DFT results

Cu1 P2 Se6 Y1 (space group P-31c) by r2SCAN+D3(BJ) => conventional cell volume (Z = 2) 487.9 Å³, volume per atom 24.40 Å³
C<sub>12</sub>H<sub>15</sub>FN<sub>2</sub>O<sub>4</sub> (space group C2) by r2SCAN+rVV10 => cell volume (Z = 4) 1118 Å³, volume per atom 8.220 Å³